Calculated properties

Within DFT (r2SCAN), ThOsPO (P4/nmm) is found to have a unit cell volume (8 atoms) of 130.5 Å³ and a volume per atom of 16.31 Å³.
Within sX-LDA, rhombohedral H3OI (R3m, no. 160) (remark: doubtful: it relaxed to a cell whose proportions differ from the given one's by over 8%) is found to have a cell volume V (hexagonal axes) of 229.3 Å³, a number of atoms in the cell of 15 and a volume per atom of 15.29 Å³.
Zn5S2SeTe2 (Cm) was studied in DFT (r2SCAN), where its unit cell volume equals 470.6 Å³, its number of atoms in the cell equals 20 and its volume per atom equals 23.53 Å³.
Within DFT (r2SCAN), rhombohedral barium fluoride BaF3 (R-3m, no. 166) is found to have a unit-cell volume (hexagonal axes) of 180.7 Å³ and a number of atoms in the cell of 12.